Within r2SCAN, Ca$_2$Pd$_5$Bi$_3$ [Cmc2$_1$] is found to have a states at the Fermi level per eV per atom of its element (Ca 3d) of 0.19, a states at the Fermi level per eV per atom of its element (Pd 4d) of 0.24, a states at the Fermi level per eV per atom of its element (Bi 6s) of 0.036 and a states at the Fermi level per eV per atom of its element (Bi 6p) of 0.52.
BaAg$_2$In$_2$ [C2/c] was studied in r2SCAN, where its states at the Fermi level per eV per atom of its element (Ba 5d) equals 0.62, its states at the Fermi level per eV per atom of its element (Ag 4d) equals 0.059, its states at the Fermi level per eV per atom of its element (In 5s) equals 0.088 and its states at the Fermi level per eV per atom of its element (In 5p) equals 0.76.
Within r2SCAN, MgFe$_3$Ru$_3$P$_4$ [P$\bar{6}$m2] is found to have a states at the Fermi level per eV per atom of its element (Fe 3d) of 0.71, a states at the Fermi level per eV per atom of its element (Ru 4d) of 0.47 and a states at the Fermi level per eV per atom of its element (P 3p) of 0.12.
VCrRh [P4/nmm] was studied in r2SCAN, where its states at the Fermi level per eV per atom of its element (V 3d) equals 0.75, its states at the Fermi level per eV per atom of its element (Cr 3d) equals 0.21 and its states at the Fermi level per eV per atom of its element (Rh 4d) equals 0.66.